Calculated properties

With DFT (LDA), we obtain for ordered CdSnAs$_{0.5}$P$_{1.5}$ [C2] a formation energy of -0.1 eV/atom. Calculations on PaPtKTe$_{3}$ [Cmcm] with r²SCAN+rVV10 yield an energy above hull (E$_{hull}$) of 35 meV/atom, a cohesive energy per atom of 4.57 eV/atom, a crystallographic density D$_{x}$ of 7.73 g/cc and a formation energy per atom including spin-orbit coupling of -0.998 eV/atom.